* KLiSnS2 in C2/m, at 4 GPa: PBEsol (remark: without LO-TO splitting) top optical phonon 497 cm⁻¹
* orthorhombic IrPdO₄ in Cmmm, +2.25% biaxial strain in the (001) plane, other dimensions held: PBEsol (remark: doubtful; without LO-TO splitting) top optical phonon 662 cm⁻¹
* rhombohedral LiLaO₂ in R3̄m: WC (remark: without LO-TO splitting) top optical phonon 774 cm⁻¹
* cubic Cs₂SrOsO₆ in Fm3̄m: PET-OMat-S (machine-learned potential) (remark: without LO-TO splitting) top optical phonon 777 cm⁻¹
* rhombohedral KLaIn₂I₆ in R3: PET-OMAD-S+D3(BJ) (machine-learned potential) (remark: doubtful: it relaxed to a cell whose proportions differ from the given one's by over 8%; without LO-TO splitting) top optical phonon 130 cm⁻¹
* tetragonal LiCd₂GaTe₄ in I4̄2m: r2SCAN (remark: without LO-TO splitting) top optical phonon 298 cm⁻¹
* tetragonal CdHg₃Te₄ in I4̄2m, +6.75% shear strain between [001] and [110]: r2SCAN (remark: without LO-TO splitting) top optical phonon 146 cm⁻¹
* Pr(HCO2)3 in R3m: r2SCAN (remark: without LO-TO splitting) top optical phonon 3035 cm⁻¹
* trigonal Cd₆S₅Se in P3m1: PBEsol (remark: without LO-TO splitting) top optical phonon 293 cm⁻¹
* Rh2CuGe in P4/mmm: PET-OMat-S (machine-learned potential) (remark: without LO-TO splitting) top optical phonon 250 cm⁻¹
* rhombohedral Cs₃Li₃Sb₂ in R3̄m: r2SCAN (remark: without LO-TO splitting) top optical phonon 450 cm⁻¹
* Eu(OH)Br in C2/m: r2SCAN (remark: without LO-TO splitting) top optical phonon 3765 cm⁻¹
* monoclinic zinc tungstate: r2SCAN (remark: without LO-TO splitting) top optical phonon 901 cm⁻¹ [experiment: highest zone-centre phonon = 906.9 cm⁻¹ (wolframite, 298 K, highest Raman-active mode, Ag; infrared modes not listed, Raman spectroscopy)]
* tetragonal MgCdSi₂P₄ in I4̄: r2SCAN (remark: without LO-TO splitting) top optical phonon 480 cm⁻¹
* orthorhombic Ca₄AsNTe in Cmcm: r²SCAN+rVV10 (remark: without LO-TO splitting) top optical phonon 498 cm⁻¹
* CV2 in P-3m1, +2.4% uniaxial strain along [11-20]: PBEsol (remark: doubtful: the cells may differ in a second way, such as a distortion that only some of them made, so their differences needn't come from the stated change; without LO-TO splitting) top optical phonon 751 cm⁻¹